Simulation summary

Ba₅Er₈Zn₄O₂₁ in I4/m, tetragonal by DFT (r2SCAN) -> energy separation between the two highest valence bands 0.02 eV
C9H9ClN4O in P-1 by r2SCAN+rVV10 -> energy separation between the two highest valence bands 0.00 eV
Ca₂MgTeO₆ in C2/m, monoclinic by DFT (r2SCAN) -> energy separation between the two highest valence bands 0.12 eV
LaAlF₆ in Fm-3m, cubic by DFT (r2SCAN) -> energy separation between the two highest valence bands 0.00 eV